Simulation summary

Formula  Symmetry  Functional  Remark  Result
intermetallic ReIr2  I41/amd  r2SCAN  -  magnetic moment 0.00 μB/formula unit
intermetallic Cr2Ni3Zn  P4/mmm  vdW-DF2  doubtful  net magnetic moment 0.49 μB/formula unit
K2MnV2O7  R-3m  r²SCAN+U  the magnetic order is undecided  magnetic moment 5.00 μB per formula unit
intermetallic HfFe4Co  F-43m  optB88-vdW  -  total magnetic moment per formula unit 9.55 μB
calcium cobalt copper oxide (CaCoCu4O6)  Pmm2  vdW-DF-cx  another spin order may be lower  magnetic moment per formula unit 2.48 μB
cesium vanadium oxide (Cs2V4O9)  P42/m  r²SCAN+U  -  net magnetic moment 0.00 μB/formula unit
rubidium sodium manganese oxide (Rb2NaMnO4)  P21/m  PBEsol  -  total spin moment per formula unit 2.0 μB
intermetallic RhPt7  Fm-3m  r2SCAN  -  total spin moment 3.38 μB per formula unit
cobalt platinum silicide (CoPt6Si)  P4/mmm  LDA  -  magnetic moment 0.00 μB per formula unit
intermetallic Fe6CoPd5  P4/mmm  PBEsol  another spin order may be lower  total magnetic moment per formula unit 20.29 μB
iron nickel boride (FeNiB2)  Amm2  PBE  other calculations of this phase find no net moment  total magnetic moment 0.77 μB/formula unit
lanthanum chromium germanide (LaCrGe3)  P63/mmc  PBE  other calculations of this phase find no net moment  net magnetic moment 1.30 μB/formula unit
r-BN  R3m  r²SCAN+D4  -  net magnetic moment 0.00 μB per formula unit
Na2ThBr4Cl2  P42/mnm  r²SCAN+rVV10  -  total spin moment 0.00 μB/formula unit
intermetallic Co2Cu2Al  I4/mmm  MS0  another spin order may be lower  net moment per formula unit 2.81 μB
BaSc2S4  Pnma  r2SCAN  -  total magnetic moment 0.00 μB/formula unit
intermetallic Ru2CuAl3  P4/mmm  LDA  -  magnetic moment per formula unit 0.00 μB
Ba(OCN)I  Pnma  r²SCAN+rVV10  -  magnetic moment 0.00 μB per formula unit
Ba3MoOSe4  Pnma  r2SCAN  -  magnetic moment 0.00 μB per formula unit
BiMnO2S  Fmm2  PBEsol  -  total magnetic moment 0.00 μB per formula unit
rubidium calcium manganese phosphide (Rb2CaMn4P4)  I4/mmm  r²SCAN+rVV10  -  magnetic moment 0.00 μB per formula unit
barium nickel oxide (Ba2Ni2O5)  Amm2  r²SCAN+U  -  total spin moment 0.00 μB per formula unit
copper gallium oxide (CuGaO2)  P3m1  PW91  -  magnetic moment 0.12 μB/formula unit
Ti2AgSn  P4/mmm  r2SCAN  -  net moment 0.00 μB/formula unit
Ni2HfTe2  P-3m1  r²SCAN+rVV10  -  total spin moment per formula unit 0.00 μB
S8O  Pca21  r2SCAN  -  total magnetic moment per formula unit 0.00 μB
LaCrTeO6  P-31c  HSE06  -  magnetic moment per formula unit 0.00 μB
NaBaP  P63/mmc  HSEsol  -  total spin moment 0.00 μB per formula unit
Cu27Pb2Sn24Sb4  R-3m  r2SCAN  -  magnetic moment 0.00 μB per formula unit
sodium beryllium oxide (Na4BeO3)  Imm2  HSE06  -  magnetic moment per formula unit 0.00 μB
GdOCl  P-6m2  r2SCAN  -  magnetic moment per formula unit 0.00 μB
potassium yttrium chromium oxide (KYCrO4)  Pbcm  PBE+U  -  net moment per formula unit 0.00 μB